According to r²SCAN+U, ScCrF6 (space group Fm-3m) has a Sc 3d orbital occupancy per atom of 1.0, an occupied Sc 3d band center relative to the valence band maximum of -4.30 eV, a Cr 3d orbital occupancy per atom of 3.8, an occupied Cr 3d band center relative to the valence band maximum of -2.08 eV, a F 2p orbital occupancy per atom of 5.6 and an occupied F 2p band center relative to the valence band maximum of -3.60 eV.

At the r²SCAN level, BaSn4(PO4)6 (space group R-3) shows a Ba 5p orbital occupancy per atom of 5.9, an occupied Ba 5p band center relative to the valence band maximum of -9.94 eV, a Sn 5s orbital occupancy per atom of 0.6, an occupied Sn 5s band center relative to the valence band maximum of -8.12 eV, a Sn 5p orbital occupancy per atom of 0.9 and an occupied Sn 5p band center relative to the valence band maximum of -5.53 eV.

According to r²SCAN, MnGa2 (space group P4/mmm) has a Mn 3d orbital occupancy per atom of 5.9, an occupied Mn 3d band centre relative to E_F of -2.21 eV, a Ga 4s orbital occupancy per atom of 1.1, an occupied Ga 4s band centre relative to E_F of -6.74 eV, a Ga 4p orbital occupancy per atom of 2.1 and an occupied Ga 4p band centre relative to E_F of -3.60 eV.

At the r²SCAN level, HfIrIn (space group P-62m) shows a Hf 5d orbital occupancy per atom of 3.0, an occupied Hf 5d band centre relative to E_F of -2.66 eV, an Ir 5d orbital occupancy per atom of 8.0, an occupied Ir 5d band centre relative to E_F of -2.94 eV, an In 5s orbital occupancy per atom of 1.1 and an occupied In 5s band centre relative to E_F of -6.65 eV.

At the r²SCAN+rVV10 level, C8H6O3W (space group P2_1/c) shows an O 2p orbital occupancy per atom of 4.4 and an occupied O 2p band center relative to the valence band maximum of -5.88 eV.

According to r²SCAN, HfZrPt2Cu2In2 (space group P-4m2) has a Cu 3d orbital occupancy per atom of 9.7, an occupied Cu 3d band centre relative to E_F of -3.17 eV, an In 5s orbital occupancy per atom of 1.1, an occupied In 5s band centre relative to E_F of -6.76 eV, an In 5p orbital occupancy per atom of 2.6 and an occupied In 5p band centre relative to E_F of -3.45 eV.

At the r²SCAN level, NbCd3 (space group Pm-3m) shows a Nb 4d orbital occupancy per atom of 5.2, an occupied Nb 4d band centre relative to E_F of -1.20 eV, a Cd 4d orbital occupancy per atom of 9.9 and an occupied Cd 4d band centre relative to E_F of -8.87 eV.

At the r²SCAN level, ZrPd9Al2 (space group P4/mmm) shows a Zr 4d orbital occupancy per atom of 2.8, an occupied Zr 4d band centre relative to E_F of -3.03 eV, a Pd 4d orbital occupancy per atom of 9.3, an occupied Pd 4d band centre relative to E_F of -2.87 eV, an Al 3p orbital occupancy per atom of 1.9 and an occupied Al 3p band centre relative to E_F of -3.87 eV.